Computed values

According to self-consistent phonons (a learned potential corrected by PBEsol, on DFT's structure as the potential relaxed it when warm), KF3 (space group Pnnm, orthorhombic) (temperature: 300) has a vibrational entropy at 300 K by SCPH in a potential corrected to PBEsol of 136.8 J/(mol K) and a temperature from which it is stable by SCPH in a potential corrected to PBEsol of 0.0 K.

At the self-consistent phonons (a learned potential corrected by PBEsol, on DFT's structure as the potential relaxed it when warm) level, TiPd3 (space group I4/mmm, tetragonal) (temperature: 300) shows a vibrational entropy at 300 K by SCPH in a potential corrected to PBEsol of 132.4 J/(mol K) and a temperature from which it is stable by SCPH in a potential corrected to PBEsol of 0.0 K.

According to self-consistent phonons (a learned potential corrected by PBEsol, on DFT's structure as the potential relaxed it when warm), LiBaBr3 (space group Cmcm, orthorhombic) (temperature: 300) has a vibrational entropy at 300 K by SCPH in a potential corrected to PBEsol of 221.5 J/(mol K) and a temperature from which it is stable by SCPH in a potential corrected to PBEsol of 0.0 K.

According to self-consistent phonons (a learned potential corrected by PBEsol, on DFT's structure as the potential relaxed it when warm), KMgBi (space group P4/nmm, tetragonal) (temperature: 300) has a vibrational entropy at 300 K by SCPH in a potential corrected to PBEsol of 129.0 J/(mol K) and a temperature from which it is stable by SCPH in a potential corrected to PBEsol of 0.0 K.